According to r2SCAN meta-GGA, the Ca-Pd-Pt compound Ca3PdPt8 [R3m, #160] has a Pd 4d orbital occupancy per atom of 9.6, a normalized first moment of the occupied Pd 4d projected density of states about EF of -1.63 eV, a Pt 5d orbital occupancy per atom of 9.1 and a normalized first moment of the occupied Pt 5d projected density of states about EF of -3.32 eV.

At the r2SCAN meta-GGA level, the Ru-Pd compound RuPd5 [P-62m, #189] (-1.5% strain applied along the [11-20] axis) shows a lowest optical-branch frequency at the BZ center (negative for an imaginary mode) of 87.12 cm⁻¹.

At the r2SCAN meta-GGA level, La2Pt4InGe3 [P-4m2] shows a principal component of the electric field gradient at the lanthanum site of 5.37 ×10²¹ V/m², a ηQ(La) of 0.56, a size of the La NMR quadrupolar coupling CQ of 26.8 MHz, a frequency of the uppermost La NQR line of 5.55 MHz, a principal component of the electric field gradient at the indium site of -9.74 ×10²¹ V/m² and a ηQ(In) of 0.00.

At the r2SCAN+U level, SrCoCmSbO6 [Cm] shows a first-neighbor distance r(Sb–O) of 1.97 Å, a first-neighbor distance r(Co–O) of 2.08 Å, a Cm–O nearest-neighbor distance of 2.36 Å and a first-neighbor distance r(Sr–O) of 2.43 Å.

According to r2SCAN+rVV10, Ga2SbP [I-42d] has a shear modulus of 45 GPa and a Young's modulus E of 112 GPa.

According to HSE06 hybrid DFT, Rb2TeSe2 [Cmc21, #36] has a calculated Eg (direct) of 1.594 eV.

According to r2SCAN+D3(BJ), a 2D form of AsP [C2/m, #12] (number of layers: 3) has a cleavage energy Ecl of 0.2 J/m^2.

At the HSE06+D3(BJ) level, C8H9NOTe [P-1] (at 1.5 GPa) shows a calculated Eg (direct) of 3.443 eV.

According to r2SCAN meta-GGA, the La-Zn-Ga compound La5ZnGa4 [P4/mmm, #123] has a bulk modulus K of 54 GPa.

According to r2SCAN+U shifted to the HSE06 gap, Ag2FeCrO4 [P-3m1] has a calculated absorption onset energy minus bandgap of 0.38 eV, a direct optical absorption onset E_onset at 10 μm⁻¹ of 3.20 eV, an α_dir(589 nm) of 0.00 per μm and a photovoltaic efficiency limit of a 0.5 μm film from direct optical transitions of 5.6 %.

According to r2SCAN+rVV10 with HSE06 band edges, a substitutional Mg impurity at the In site (Mg_{In}) in AgIn2SbTe2 [Cmc21, #36] (at the chemical potential limit most favorable to the defect) has a formation energy at the VBM for charge state 0 of 0.63 eV and a formation energy at the VBM for charge state -1 of 0.70 eV.

At the r2SCAN meta-GGA level, the (01-12) surface of Sr2YSbO6 [R-3] (ending in 2 O over YSb, from the bulk band edges) shows a surface ionization energy of 5.7 eV.

According to r2SCAN+rVV10, Sr2CaUAs4 [P2/m] has a principal component of the electric field gradient at the calcium site of 0.96 ×10²¹ V/m², a ηQ(Ca) of 0.58, a size of the Ca NMR quadrupolar coupling CQ of 0.945 MHz and a frequency of the uppermost Ca NQR line of 0.195 MHz.

At the r2SCAN meta-GGA level, the Y-Ni-Pt compound Y4Ni3Pt [Pm, #6] shows a 11 component of the elastic stiffness tensor in Voigt notation of 117 GPa, a 12 component of the elastic stiffness tensor in Voigt notation of 89.3 GPa, a 13 component of the elastic stiffness tensor in Voigt notation of 58.7 GPa, a 22 component of the elastic stiffness tensor in Voigt notation of 114 GPa, a 23 component of the elastic stiffness tensor in Voigt notation of 83.7 GPa and a 33 component of the elastic stiffness tensor in Voigt notation of 107 GPa.

According to MACE-MPA-0 (machine-learned potential), the (110) surface of Sr4ZnIn3 [P4/mmm] (8.3 Å film) has a surface energy per unit area of 0.5 J/m^2.

At the r2SCAN+rVV10 level, amorphous 28.2Bi2O3-71.8TeO2 (mol%) (remark: a learned potential made the glass; this method failed its lab check; its conductivities tend to be low) shows an Allen-Feldman thermal conductivity at 600 K of 0.527 W/(m·K).

At the r2SCAN+rVV10 shifted to the HSE06 gap level, C13H13NO [P-1, #2] shows a direct optical absorption onset E_onset at 1 μm⁻¹ of 4.61 eV, a calculated absorption onset energy minus bandgap of 0.10 eV, a direct optical absorption onset E_onset at 10 μm⁻¹ of 4.72 eV, an α_dir(589 nm) of 0.00 per μm and a photovoltaic efficiency limit of a 0.5 μm film from direct optical transitions of 0.0 %.

According to r2SCAN with HSE06 band edges, the interface between TaSi2 and Si(001), with Sr segregation (remark: this method failed its lab check) has a ΦBn of 0.21 eV and a ΦBp of 0.91 eV.

At the r2SCAN with HSE06 band edges level, Se on P's site in BaP10 [Cmc21] (site 4a at 0 0.19 0.58) shows an unpaired-spin count for q = +1 of 0.00, an unpaired-spin count for q = 0 of 1 and an unpaired-spin count for q = -1 of 0.00.

At the HSE06 hybrid DFT level, BiAs3Se6 [P21/m, #11] shows a mean atomic volume of 27 Å³ per atom.

According to r2SCAN with HSE06 band edges, N on O's site in Y(SeO3)F [P21/m] (site 2e at 0.08 0.25 0.48) has an unpaired-spin count for q = +1 of 0.00, an unpaired-spin count for q = 0 of 1 and an unpaired-spin count for q = -1 of 0.00.

At the r2SCAN+rVV10 level, C8H18Br4Si2 [P-1, #2] shows a calculated bandgap of 4.2 eV.

At the mTASK level, Cu2Al2SSe3 [C2, #5] shows an electron band mass of 0.25 m_0.

At the r2SCAN meta-GGA level, the Tm-Au-Sn compound Tm2Au2Sn [P42/mnm, #136] shows a shear modulus of 42.3 GPa, a Young's modulus E of 110 GPa, a Poisson's coefficient ν of 0.31, a density of 12.7 g/cc, a bulk modulus of 94.7 GPa and an AU of 0.32.

At the r2SCAN meta-GGA level, the Mg-Pd-In compound Mg2PdIn8 [P4/mmm, #123] shows an ε2 at 3 eV excluding the intraband (Drude) term of 5.5 and an ε2 at 5 eV excluding the intraband (Drude) term of 2.1.

At the r2SCAN meta-GGA level, Ba2Au7As [P-4m2] shows a plasma energy ħω_p of 2.69 eV, a √⟨v_F²⟩ of 5.23 ×10⁵ m/s, a ρ·λ of 37.8 ×10⁻¹⁶ Ω m², a ħω_p,min of 2.05 eV, a maximum Drude plasma frequency of 2.96 eV and a resistivity scaling figure of merit ρλ for the best axis of 32.6 ×10⁻¹⁶ Ω m².

According to r2SCAN meta-GGA, Zr2RuPdSb2 [I-42d] (at 600 K) has an ω at 50% κph accumulation of 70 cm⁻¹ and an ω at 90% κph accumulation of 140 cm⁻¹.

According to r2SCAN with spin–orbit coupling, barium hafnium sulfide (Ba2HfS4) [I4/mmm, #139] (remark: The undoped crystal's own electrons and holes change the coefficient by 10 μV/K or more up to 10¹⁸ per cm³ at 900 K, and the second set's often at heavier doping and lower temperature too. Those values hang on the gap, and on giving electrons and holes the same relaxation time. r2SCAN usually makes a gap too narrow. HSE06 gives these bands a gap of 1.62 eV) has an undoped conductivity σ along lattice vector a divided by scattering time τ at 600 K of 0.00031 ×10¹⁸ per Ω m s, an undoped conductivity σ along lattice vector a divided by scattering time τ at 900 K of 0.023 ×10¹⁸ per Ω m s, a conductivity-to-relaxation-time ratio (undoped, c direction, 600 K) of 6.8e-05 ×10¹⁸ per Ω m s and a conductivity-to-relaxation-time ratio (undoped, c direction, 900 K) of 0.0038 ×10¹⁸ per Ω m s.

At the PET-MAD-S 1.6 (machine-learned potential) level, Cd3HgS3Se [P4/mmm, #123] shows a heat of formation of -0.6 eV/atom.

At the r2SCAN meta-GGA level, the Cu-Zn compound Cu2Zn [Cmcm, #63] shows a mean Bader atomic volume of copper of 12.1 Å^3 and a mean Bader atomic volume of zinc of 11.9 Å^3.

According to DFT (PBEsol), iron platinum phosphide (FePtP) [P4/nmm, #129] has a density of states within about 0.2 eV of the Fermi energy of 0.882 states/eV per atom, a GH of 52.11 GPa, a Hill Young's modulus EH of 145.1 GPa, an elastic modulus C11 of 314.7 GPa, an elastic modulus C12 of 155.7 GPa and an elastic modulus C13 of 174.1 GPa.

According to DFT (PBEsol), the Pd-Pt-Co-Ni compound Pd2Pt2CoNi [P4mm, #99] (superlattice with 1/1 periodicity) has a density of states within about 0.4 eV of the Fermi energy of 1.231 states/eV per atom, a spin polarisation of the electronic states near the Fermi level of -45.48 % and a maximum local spin moment of 2.063 Bohr magnetons.